Calculated properties

Q: What does DFT-HSE06 give for HfNb3PdIn [P1]?
A: The conventional cell volume is 220.0 Å³, the number of atoms in the cell is 12 and the volume per atom is 18.34 Å³.

Task: estimate the DFT-r2SCAN result for La12CoAuIn4 [No. 189].
Answer: unit cell volume 567.7 Å³ and number of atoms in the cell 18

Q: What does DFT-PBEsol give for NbTaC2 [No. 160]?
A: The cell volume V (hexagonal axes) is 165.6 Å³ and the number of formula units Z is 3.

Q: What does DFT-PBEsol give for La4MnFe3Si4 [I-42m]?
A: The unit cell volume is 463.5 Å³ and the number of atoms in the cell is 24.

Q: What does PET-OMat-S (machine-learned potential) give for quaternary Heusler CrFeCoGa [No. 216]?
A: The cell volume (16 atoms) is 185.4 Å³.

Q: What does DFT-r2SCAN give for Na3CaZnFe3O8 [No. 81]?
A: The volume of the conventional unit cell (16 atoms) is 215.7 Å³ and the volume per atom is 13.48 Å³.

Q: What does MACE-MPA-0 (machine-learned potential) give for C15 LaCo2?
A: The unit cell volume is 393.7 Å³ and the number of formula units Z is 8.

Q: What does MACE-MPA-0 (machine-learned potential) give for ordered Ta2W0.5Mo2.5 [No. 123]?
A: The conventional cell volume is 166.6 Å³, the number of atoms in the cell is 10 and the volume per atom is 16.66 Å³.